Calculated properties

r²SCAN+D4 run on triclinic Ga4N2H5Cl9 [P1] finished: mass per unit volume = 2.64 g/cm^3, signed distance to the hull of all other phases (positive above) = 21 meV/atom
r²SCAN run on monoclinic Ag2Lu2CaS5 [Cm] finished: mass per unit volume = 5.95 g/cm^3, signed distance to the hull of all other phases (positive above) = 26 meV/atom, E_coh = 4.80 eV per atom
r²SCAN run on cubic Ni2Mn3Si [Fd-3m] finished: mass per unit volume = 6.77 g/cm^3, signed distance to the hull of all other phases (positive above) = -43 meV/atom, E_coh = 4.35 eV per atom, DOS(EF) = 0.53 per eV per atom
r²SCAN+rVV10 run on tetragonal HfCl2F2 [I4/mmm] finished: mass per unit volume = 4.01 g/cm^3, E_coh = 5.26 eV per atom
r²SCAN+U run on tetragonal VTiLi2O5 [P4/nmm] finished: mass per unit volume = 3.22 g/cm^3, signed distance to the hull of all other phases (positive above) = 52 meV/atom
r²SCAN+rVV10 run on KSbF6 [Ia-3] finished: mass per unit volume = 3.63 g/cm^3, signed distance to the hull of all other phases (positive above) = 11 meV/atom, E_coh = 3.94 eV per atom [lab value: density 3.457 g/cm³ (cubic)]
r²SCAN run on rhombohedral ReRuO6 [R-3] finished: mass per unit volume = 6.41 g/cm^3, E_coh = 5.18 eV per atom, DOS(EF) = 0.14 per eV per atom
r²SCAN run on monoclinic Ti2HfS6 [P21/m] finished: mass per unit volume = 4.03 g/cm^3, signed distance to the hull of all other phases (positive above) = 12 meV/atom, E_coh = 5.31 eV per atom